MgHg2ZnS4 in P-4m2 / at 0 K, r²SCAN / maximum clamped Pockels coefficient r^S: 10.07 pm/V / maximum clamped electro-optic figure of merit n³r: 157.2 pm/V / best-direction ratio of clamped n³r to the dielectric constant along the field: 10.64 pm/V
IrPSe in R3 / DFT-r2SCAN / atomic volume: 16.5 A^3/atom
LiF2H in R-3m / revPBE+D3(BJ) / atomic volume: 8.7 A^3/atom
KNa2Sb in Fm-3m, at 3 GPa / GW (G₀W₀@PBE) / computed direct gap Eg,dir: 2.261 eV [measured: KNa2Sb (Fm-3m) at ambient pressure: band gap 1.0 eV]
Bi2SSeTe in R3m, sheet, 3 layers / HSE06@PBE / computed band gap Eg: 0.48 eV
Hf2ZrO6 in P-3m1, at 10 GPa / DFT-PBE / computed direct gap Eg,dir: 3.793 eV
AlN, +2% biaxial strain in the (0001) plane, other dimensions held / GW (G₀W₀@PBE) / computed direct gap Eg,dir: 5.311 eV [measured: unstrained AlN (P63mc): band gap 6.0 eV (direct)]
MgZnO2 in Cm, neutral Mg vacancy (site 1 of 2), 36-atom cell / DFT-r2SCAN / net spin magnetic moment per cell: 2 Bohr magnetons / maximum local spin moment: 0.346 Bohr magnetons
Sr2CePtO6 in C2/m / DFT-r2SCAN / theoretical density: 7.11 g cm⁻³ / ΔE vs. competing phases: 6 meV per atom / crystal binding energy relative to isolated atoms: 5.64 eV/atom
NiTe4 in I-4m2 / r²SCAN+rVV10 / atomic volume: 32.0 A^3/atom
B2 YCu / DFT-r2SCAN / atomic volume: 20.8 A^3/atom
NaRh2O3(OH) in P21/m / DFT-r2SCAN / theoretical density: 6.10 g cm⁻³ / crystal binding energy relative to isolated atoms: 4.37 eV/atom
anatase (TiO2), +3% biaxial strain in the (110) plane / GFN1-xTB (tight binding) / computed direct gap Eg,dir: 1.762 eV [measured: unstrained TiO2 (anatase, I41/amd): smallest direct gap 3.5 eV]
Th3Ni3Bi4 in I-43d / DFT-r2SCAN / theoretical density: 12.06 g cm⁻³ / ΔE vs. competing phases: -124 meV per atom / crystal binding energy relative to isolated atoms: 4.81 eV/atom
Bi2TeCl in R-3m / r²SCAN+rVV10 / theoretical density: 7.16 g cm⁻³ / ΔE vs. competing phases: 21 meV per atom / crystal binding energy relative to isolated atoms: 2.74 eV/atom
MgSnSe2 in R-3m / r²SCAN+rVV10 / theoretical density: 5.23 g cm⁻³ / ΔE vs. competing phases: 82 meV per atom / crystal binding energy relative to isolated atoms: 3.57 eV/atom
Zn2Be3Se5 in C2 / r²SCANh / formation energy from the elements: -0.93 eV/atom
half-Heusler LuNiBi in F-43m / r²SCAN+rVV10 / magnetization M: 0.00 Bohr magnetons per atom
K2C3O7 in P1 / DFT-r2SCAN / magnetization M: 0.00 Bohr magnetons per atom
Ba4Nb10O25 in I-4 / DFT-r2SCAN / atomic volume: 13.0 A^3/atom
Cu3PdO4 in C2/c / DFT-r2SCAN / largest atomic magnetic moment: 0.61 Bohr magnetons / magnetization: 0.13 T / energy change from FM to the most stable non-FM ordering: -33.5 meV per magnetic atom
Ca3Pb in Pm-3m / DFT-PBEsol / Debye temperature (elastic): 251.9 K
K3Au3BiSb in R3m / DFT-r2SCAN / computed band gap Eg: 1.16 eV
NiMo2O6 in P42/mnm, j: 0.2, double counting: following, kelvin: 600 / PBEsol+DMFT at 600 K with J = 0.2 eV / smaller of the magnetic-ion shares of the valence and conduction band edge states in DMFT, taken as 0 when no gap exists or a wide band sets it: 0.0 %
Na2Zr(O2)3 in P-62m / DFT-r2SCAN / ε_inf: 2.57 / min. optical phonon freq.: -153 cm^-1 / frequency of the highest optical mode at the Γ point (LO–TO splitting included): 875 cm^-1
Tl2UTcO6 in Fm-3m / DFT-r2SCAN / energy change from FM to the most stable non-FM ordering: -52 meV per magnetic atom
Ga2AlPAs2 in I-4m2 / PET-OMat-S (machine-learned potential) / atomic volume: 22.7 A^3/atom
KAu2AsP2 in C2/c / r²SCAN+rVV10 / shear modulus: 16.2 GPa / Young's modulus: 43.8 GPa
MnFeNi2 in I-4m2 / DFT-PBEsol (remark: not the ground state) / atomic volume: 10.3 A^3/atom
RbAgSiP2 in Fmmm / DFT-r2SCAN / theoretical density: 3.38 g cm⁻³ / crystal binding energy relative to isolated atoms: 3.34 eV/atom
CuAu-ordered In0.5Ga0.5P, +3% biaxial strain in the (001) plane / GW (G₀W₀@PBEsol) / computed direct gap Eg,dir: 1.410 eV [measured: unstrained In0.5Ga0.5P (alloy, F-43m): band gap 1.9 eV (298 K, direct, random alloy (disordered Ga/In))]
ZnGa3 in Pm-3m / DFT-r2SCAN / magnetization M: 0.00 Bohr magnetons per atom